zirconium tantalum tungsten carbide (ZrTaW2C4) (P-1, triclinic) was studied in DFT (r2SCAN), where its cell volume V (8 atoms) equals 89.41 Å³.
Within hybrid DFT (HSE06), Ti3WN2 (Imma) is found to have a cell volume V (Z = 4) of 288.3 Å³.
H4CaMgO4 (C2/m, monoclinic) was studied in LDA+U, where its cell volume V (20 atoms) equals 172.4 Å³.
Within DFT (r2SCAN), intermetallic ZrCuAl (P-6m2, hexagonal) is found to have a cell volume V (Z = 2) of 101.2 Å³.
Within MACE-MPA-0 (machine-learned potential), magnesium mercury zinc oxide (MgHgZn2O4) (Ima2, orthorhombic) is found to have a cell volume V (32 atoms) of 460.6 Å³ and a volume per atom of 14.39 Å³.
lutetium copper oxide (LuCu2O4) (I41/a, tetragonal) was studied in DFT (r2SCAN), where its cell volume V (Z = 4) equals 295.8 Å³ and its volume per atom equals 10.56 Å³.
Within DFT (PBE), SiGe2N4 (I-42d) is found to have a cell volume V (28 atoms) of 306.7 Å³.
Within DFT (r2SCAN), Zr3SiO8 (I-42m, tetragonal) is found to have a cell volume V (Z = 2) of 257.8 Å³.
SrSbBr (Fmmm) was studied in revPBE+D3(BJ), where its cell volume V equals 772.4 Å³, its number of atoms in the cell equals 24 and its volume per atom equals 32.19 Å³.
Within r²SCAN+rVV10, vanadium fluoride (VF5) (P21, monoclinic) is found to have a cell volume V of 307.9 Å³ and a number of formula units Z of 4.
rubidium europium fluoride (Rb3EuF7) (Cm, monoclinic) was studied in DFT (r2SCAN), where its cell volume V equals 462.4 Å³ and its number of formula units Z equals 2.
orthorhombic tridymite (SiO2) (C2221, orthorhombic) was studied in non-SCC DFTB (tight binding), where its cell volume V (Z = 8) equals 333.8 Å³.